{"compound": "KO", "space_group": "I4/mmm", "method": "r²SCAN+U", "unit-cell volume [Å³]": 83.36, "number of atoms in the cell": 4}
{"compound": "SnMg3O4", "space_group": "R-3m", "method": "SevenNet-0 (machine-learned potential)", "unit-cell volume (hexagonal axes, Z = 3) [Å³]": 264.6, "volume per atom [Å³]": 11.03}
{"compound": "Sr3Ru2Se7", "space_group": "#139", "method": "MACE-MPA-0 (machine-learned potential)", "remark": "doubtful: it relaxed to a cell whose proportions differ from the given one's by over 8%", "unit cell volume [Å³]": 589.6, "number of formula units Z": 2}
{"compound": "SnHfGe2", "space_group": "#160", "method": "vdW-DF2", "unit-cell volume (hexagonal axes, Z = 3) [Å³]": 381.3}
{"compound": "Cu2Be", "space_group": "I4/mcm", "method": "r2SCAN", "conventional cell volume [Å³]": 122.5, "number of formula units Z": 4}
{"compound": "TiRhP", "space_group": "#216", "method": "LDA", "volume of the conventional unit cell [Å³]": 181.5, "number of formula units Z": 4}
{"compound": "Zn5Al3", "space_group": "#22", "method": "PET-OMat-S (machine-learned potential)", "unit-cell volume (Z = 4) [Å³]": 503.9, "volume per atom [Å³]": 15.75}
{"compound": "W2TiS6", "space_group": "P-6m2", "method": "rVV10", "unit cell volume [Å³]": 174.7, "number of atoms in the cell": 9}
{"compound": "Sn2AsS", "space_group": "#166", "method": "r2SCAN", "unit cell volume (hexagonal axes) [Å³]": 287.0, "number of atoms in the cell": 12}
{"compound": "Tl11CuPa4F32", "space_group": "#5", "method": "PBE0", "volume of the unit cell [Å³]": 1888, "number of formula units Z": 2}
{"compound": "lithium aluminate (LiAlO2)", "space_group": "#129", "method": "r2SCAN", "unit-cell volume [Å³]": 81.68, "number of formula units Z": 2}
{"compound": "O3-type sodium cobalt oxide", "method": "r2SCAN", "cell volume (hexagonal axes) [Å³]": 111.3, "number of atoms in the cell": 12, "volume per atom [Å³]": 9.274}
{"compound": "C6H4N2O4", "space_group": "P21/c", "method": "rVV10", "unit cell volume [Å³]": 319.6, "number of atoms in the cell": 32}
{"compound": "Zr2Ni2Sn", "space_group": "#65", "method": "LDA", "unit cell volume (10 atoms) [Å³]": 167.2}
{"compound": "SrPdH6", "space_group": "#166", "method": "PBEsol", "volume of the unit cell (hexagonal axes, 24 atoms) [Å³]": 236.9}
{"compound": "LaScAl2", "space_group": "#123", "method": "HSE06", "volume of the conventional unit cell (Z = 1) [Å³]": 92.55}
{"compound": "2H-tin disulfide", "space_group": "#164", "method": "PET-OMat-S+D3(BJ) (machine-learned potential)", "volume of the conventional unit cell [Å³]": 67.84, "number of atoms in the cell": 3}
{"compound": "Cd2HgMg2S4Se", "space_group": "#44", "method": "PET-OMAD-S (machine-learned potential)", "unit cell volume (20 atoms) [Å³]": 391.5}
{"compound": "YPt5", "space_group": "#191", "method": "PBEsol", "conventional cell volume (Z = 1) [Å³]": 106.4}
{"compound": "KNaZnCdSbP", "space_group": "#156", "method": "r2SCAN", "unit cell volume [Å³]": 159.6, "number of atoms in the cell": 6}
{"compound": "CsY2F7", "space_group": "#65", "method": "SevenNet-l3i5 (machine-learned potential)", "unit cell volume [Å³]": 368.8, "number of formula units Z": 2}
{"compound": "Mo2Mn3Ge", "space_group": "#194", "method": "r2SCAN", "unit cell volume (Z = 2) [Å³]": 161.4, "volume per atom [Å³]": 13.45}
{"compound": "Co3Pd4", "space_group": "C2/m", "method": "r2SCAN", "cell volume [Å³]": 189.3, "number of atoms in the cell": 14}
{"compound": "Sr2RhCuAl4", "space_group": "#38", "method": "r2SCAN", "conventional cell volume [Å³]": 348.5, "number of formula units Z": 2, "volume per atom [Å³]": 21.78}
{"compound": "MgCdHgTe3", "space_group": "P3m1", "method": "PET-OMAD-S (machine-learned potential)", "conventional cell volume (Z = 1) [Å³]": 204.4}
{"compound": "ζ-vanadium pentoxide", "method": "r²SCAN+U", "unit cell volume (Z = 6) [Å³]": 523.7}
{"compound": "CaCuBi", "space_group": "#62", "method": "PBEsol", "unit cell volume [Å³]": 276.4, "number of formula units Z": 4}
{"compound": "K2ZnSiSe4", "space_group": "#121", "method": "r2SCAN", "unit cell volume [Å³]": 415.0, "number of atoms in the cell": 16}
{"compound": "Cu3TeS3Cl", "space_group": "R3m", "method": "CHGNet 0.3.0 (machine-learned potential)", "cell volume (hexagonal axes) [Å³]": 491.6, "number of atoms in the cell": 24}
{"compound": "Ag3W", "space_group": "#225", "method": "PBEsol", "cell volume [Å³]": 259.9, "number of formula units Z": 4}
{"compound": "Ba3MgGe2", "space_group": "#72", "method": "r2SCAN", "unit cell volume [Å³]": 844.9, "number of formula units Z": 4, "volume per atom [Å³]": 35.21}
{"compound": "Sr3Ti2VN6", "space_group": "#11", "method": "PBEsol", "conventional cell volume [Å³]": 334.3, "number of formula units Z": 2, "volume per atom [Å³]": 13.93}